Simulation summary

BeNiO3 (P63/mmc), no spin / r2SCAN / density ρ 3.54 g/cm3 / cohesive energy E_c 4.78 eV atom⁻¹
LuCo3Ni2 (P6/mmm) / r2SCAN / density ρ 9.79 g/cm3 / energy above the lowest-energy combination of other phases 65 meV per atom / cohesive energy E_c 4.80 eV atom⁻¹ / total DOS at the Fermi energy 0.92 per eV per atom
rhombohedral AlScSe3 (R3c) / r2SCAN / density ρ 4.56 g/cm3 / cohesive energy E_c 4.42 eV atom⁻¹
Ba4CoO5 (P4mm) / r2SCAN+U / density ρ 6.07 g/cm3 / energy above the lowest-energy combination of other phases 56 meV per atom
Y5Ru4C8I2 (C2/m) / PBE / density ρ 5.82 g/cm3 / energy above the lowest-energy combination of other phases 80 meV per atom / cohesive energy E_c 6.32 eV atom⁻¹ / total DOS at the Fermi energy 0.37 per eV per atom
cubic CuMg (Pm-3m) / r2SCAN+rVV10 / density ρ 4.86 g/cm3 / energy above the lowest-energy combination of other phases 51 meV per atom / cohesive energy E_c 3.02 eV atom⁻¹ / total DOS at the Fermi energy 0.28 per eV per atom
cubic GaLiK2F6 (Fm-3m) / r2SCAN / density ρ 3.59 g/cm3 / energy above the lowest-energy combination of other phases -33 meV per atom / cohesive energy E_c 4.26 eV atom⁻¹
hexagonal ZnRbP (P63/mmc) / r2SCAN+rVV10 / density ρ 3.92 g/cm3 / energy above the lowest-energy combination of other phases -88 meV per atom / cohesive energy E_c 2.57 eV atom⁻¹
coesite (SiO2) (C2/c) / r2SCAN / density ρ 2.90 g/cm3 / energy above the lowest-energy combination of other phases 14 meV per atom / cohesive energy E_c 6.46 eV atom⁻¹ [expt.: density 2270 kg/m³ (α tridymite), cohesive energy 1853.9 kJ/mol (coesite, 298 K, enthalpy of atomisation from thermochemical data)]
tetragonal Al3Ag7Li2 (I4/mmm) / r2SCAN / density ρ 7.39 g/cm3 / energy above the lowest-energy combination of other phases 13 meV per atom / cohesive energy E_c 2.99 eV atom⁻¹ / total DOS at the Fermi energy 0.27 per eV per atom
TiFe4B8 (Immm) / r2SCAN / density ρ 5.65 g/cm3 / energy above the lowest-energy combination of other phases 111 meV per atom / cohesive energy E_c 5.92 eV atom⁻¹ / total DOS at the Fermi energy 0.27 per eV per atom
orthorhombic Ru2Y3Ge3 (Cmcm) / r2SCAN / density ρ 7.10 g/cm3 / energy above the lowest-energy combination of other phases 5 meV per atom / cohesive energy E_c 5.42 eV atom⁻¹ / total DOS at the Fermi energy 0.38 per eV per atom